Simulation summary

| compound | space group | case | functional | result | lab value |
|---|---|---|---|---|---|
| SrPdSb | P-6m2, hexagonal | - | ab initio molecular dynamics (r2SCAN+rVV10, at a learned potential's melting point) | enthalpy of fusion from ab initio molecular dynamics 59.7 kJ/mol; volume change on melting 3.9 %; AIMD crystal volume at the calculated melting temperature 28.36 A^3/atom; AIMD liquid density at the calculated melting point 5.93 g/cm³; average atomic diffusion coefficient in the melt at the calculated melting point (AIMD) 0.7 10⁻⁵ cm²/s; AIMD density of states at the Fermi level of the liquid at the calculated melting point 0.42 per eV and atom | - |
| Cu13Ge3MoS16 | P-43n, cubic | - | r2SCAN | E above hull 0.0 meV/atom; cohesive energy (E_coh) 3.94 eV atom⁻¹; DOS at the Fermi level 0.30 per eV per atom; band-structure Sommerfeld coefficient γ_band 23.1 mJ/(mol K²); calculated density 4.68 g/cm³ | - |
| Pt2Ag4Au3 | C2/m, monoclinic | - | r2SCAN | E above hull 31 meV/atom; cohesive energy (E_coh) 3.72 eV atom⁻¹; DOS at the Fermi level 0.33 per eV per atom; band-structure Sommerfeld coefficient γ_band 7.11 mJ/(mol K²); calculated density 15.53 g/cm³; E_form (SOC) -0.037 eV atom⁻¹ | - |
| alpha-PbO2-type germanium dioxide (GeO2) | Pbcn, orthorhombic | element: Ge | harmonic phonons in HSE06 (as a correction to r2SCAN's) | upper edge divided by lower edge of the lowest-frequency gap in the HSE06 phonon spectrum (set to 1 without a gap) 1.02; E_ZPE from HSE06 phonons 85.7 meV/atom; phonon entropy at 298 K calculated with the HSE06 hybrid functional 38.7 J/(mol K); isochoric phonon heat capacity at 298 K (harmonic, HSE06 hybrid functional) 50.1 J/(mol K); mean vibration frequency ⟨ω⟩ of germanium atoms at the HSE06 level 289 1/cm; HSE06-calculated mean force constant of the germanium sublattice 435 N/m | GeO2 (phase not stated): heat capacity = 52.1 J/(mol K) (298 K); GeO2 (tetragonal, P42/mnm): standard entropy = 9.5 cal/(mol K) (298 K) |
| SrEr2S4 | Pnma, orthorhombic | - | r2SCAN | 50 K vibrational entropy 25.2 J/(mol K); 100 K vibrational entropy 78.4 J/(mol K); 200 K vibrational entropy 168.0 J/(mol K); 298 K vibrational entropy 231.0 J/(mol K); 600 K vibrational entropy 347.9 J/(mol K); 1000 K vibrational entropy 436.1 J/(mol K) | - |
| FeTi2Si2 | P4/mbm | on the lattice of FeTi2Ge2 | PBEsol+DMFT | linear specific heat coefficient γ 27.010 mJ/(mol K²) | - |
| BaSi6 | Im-3m | - | r2SCAN | E above hull 76 meV/atom; cohesive energy (E_coh) 4.41 eV atom⁻¹; DOS at the Fermi level 0.28 per eV per atom; band-structure Sommerfeld coefficient γ_band 4.55 mJ/(mol K²); calculated density 3.31 g/cm³ | - |
| Y4ZnSe2S | P2/m, monoclinic | - | r2SCAN | E above hull 24 meV/atom; cohesive energy (E_coh) 4.92 eV atom⁻¹; DOS at the Fermi level 0.33 per eV per atom; band-structure Sommerfeld coefficient γ_band 6.24 mJ/(mol K²); calculated density 5.37 g/cm³ | - |
| Cs2Rb2ZnBi2 | R-3m, rhombohedral | - | r2SCAN+rVV10 | 50 K vibrational entropy 129.5 J/(mol K); 100 K vibrational entropy 233.1 J/(mol K); 200 K vibrational entropy 347.9 J/(mol K); 298 K vibrational entropy 416.5 J/(mol K); 600 K vibrational entropy 537.6 J/(mol K); 1000 K vibrational entropy 626.5 J/(mol K) | - |
| Ba4Te3Se | Cmmm, orthorhombic | - | r2SCAN+rVV10 | 50 K vibrational entropy 77.6 J/(mol K); 100 K vibrational entropy 183.2 J/(mol K); 200 K vibrational entropy 312.0 J/(mol K); 298 K vibrational entropy 389.6 J/(mol K); 600 K vibrational entropy 528.0 J/(mol K); 1000 K vibrational entropy 629.6 J/(mol K) | - |
| Ba2MgRh2 | Immm, orthorhombic | - | r2SCAN | E above hull 65 meV/atom; cohesive energy (E_coh) 3.59 eV atom⁻¹; DOS at the Fermi level 0.34 per eV per atom; band-structure Sommerfeld coefficient γ_band 4.00 mJ/(mol K²); calculated density 6.47 g/cm³ | - |
| Sc3Ru2Ga | P4/mmm, tetragonal | - | PBEsol+DMFT | linear specific heat coefficient γ 8.112 mJ/(mol K²) | - |